Computed values

At the r²SCAN level, Ag6TiZr2Hf3 (No. 35) shows a unit-cell parameter a of 4.836 Å, a unit-cell parameter b of 14.50 Å, a unit-cell parameter c of 6.555 Å, a calculated density of 10.21 g/cm³ and an avg. NN distance r_NN of 2.855 Å.
According to r²SCAN, a nearest-neighbor Be_B–V_B pair in BN (No. 216) (remark: Be_B–v_B(-4) may not be converged; Be_B–v_B can rearrange into a lower defect; v_B(-3) may not be converged) has a pairing energy for Be_B[−] + V_B[3−] ⇌ (Be_B–V_B)[4−] (energy released on pairing) of -2.28 eV.